Task: estimate the r2SCAN meta-GGA result for Y4Ag3Au2 [P-3m1].
Answer: mean Y Bader volume 16.6 Å^3, mean Ag Bader volume 25.5 Å^3 and mean Au Bader volume 31.2 Å^3

Task: estimate the r2SCAN meta-GGA result for CaHfIr2 [P4/mmm] (remark: metallic, and in good metals electrons carry most of the heat).
Answer: bulk/shear modulus ratio 2.05, longitudinal elastic wave velocity (v_l) 4.07 km/s, transverse acoustic velocity 2.21 km/s, mean sound velocity v_m 2.47 km/s, Debye temperature 278 K and κ_ph,min 0.68 W/(m·K)

Task: estimate the DFT (PBEsol) result for CsRbCaH4 [I4mm].
Answer: computed minimum direct band gap 2.897 eV

Task: estimate the HSE06+SOC result for holes in Rb2O2 [Immm].
Answer: thermopower at 900 K for a doping level of 1e+18 cm⁻³ 786 uV/K, thermopower at 900 K for a doping level of 1e+19 cm⁻³ 587 uV/K, thermopower at 900 K for a doping level of 1e+20 cm⁻³ 390 uV/K and thermopower at 900 K for a doping level of 1e+21 cm⁻³ 203 uV/K

Task: estimate the r2SCAN+rVV10 with HSE06 band edges result for a Ni-for-Cd substitution in HgCd2Se2S [Cmc2_1] (under the most favorable growth conditions for the defect).
Answer: formation energy with the Fermi level at midgap 0.69 eV

Task: estimate the r2SCAN+SOC result for free holes in PbVO3Cl [Pnma].
Answer: thermopower at 300 K for a doping level of 1e+18 cm⁻³ 716 uV/K, thermopower at 300 K for a doping level of 1e+19 cm⁻³ 518 uV/K, thermopower at 300 K for a doping level of 1e+20 cm⁻³ 322 uV/K and thermopower at 300 K for a doping level of 1e+21 cm⁻³ 143 uV/K

Q: What does r2SCAN+rVV10 with HSE06 band edges give for Cl on Se's site in InSbSe [Pm] (site 1b at 0.08 0.5 0.81)?
A: The transition level (+1/-1) above E_v is 1.01 eV and the transition level (+1/-1) below E_c is 0.35 eV.

Q: What does r2SCAN meta-GGA give for RhPd2Ag [R-3m]?
A: The average volume per atom is 15.2 Å^3/atom.

Task: estimate the r2SCAN meta-GGA result for Sr2MgCu [Amm2].
Answer: heat of formation 0.03 eV per atom

Q: What does r2SCAN meta-GGA give for V2MnNiIr2Al2 [P-4m2]?
A: The DOS at E_F is 0.64 per eV per atom.

Task: estimate the r2SCAN+rVV10 result for KMgF3(110) [Pm-3m]/SrF2(110) [Fm-3m], fit 2.
Answer: interface separation energy 0.645 J/m2, shortest interatomic distance across the interface 2.39 angstrom and interface dipole 1.56 eV

Task: estimate the PBEsol+D3 result for carbon dioxide phase III (uniaxially strained by +2.4% along [100], zero transverse strain).
Answer: directionally averaged hole effective mass (harmonic mean) 2.721 m_0

Task: estimate the HSE06+SOC result for holes in Ba(SCN)Cl [P21/m].
Answer: thermopower at 900 K for a doping level of 1e+18 cm⁻³ 809 uV/K, thermopower at 900 K for a doping level of 1e+19 cm⁻³ 610 uV/K, thermopower at 900 K for a doping level of 1e+20 cm⁻³ 412 uV/K and thermopower at 900 K for a doping level of 1e+21 cm⁻³ 218 uV/K

Task: estimate the HSE06 hybrid DFT result for Sc5Ga3N8 [C222].
Answer: heat of formation -1.31 eV per atom

Experiment gives K2PdP2 (Cmcm) a density of 3.142 g/cm³ (K2PdAs2 type, X-ray).
Q: What does r2SCAN+rVV10 give for K2PdP2 [Cmcm]?
A: The shear modulus is 14.8 GPa, the elastic modulus (E) is 37.8 GPa, the ν is 0.27, the mass per unit volume is 3.19 g/cm³, the bulk modulus of elasticity is 27.7 GPa and the elastic anisotropy index Aᵁ is 1.2.

Task: estimate the DFT (PBEsol) result for the (10-10) BaMgAu surface [P-62m] (21.0-Å-thick slab).
Answer: workfunction 2.31 eV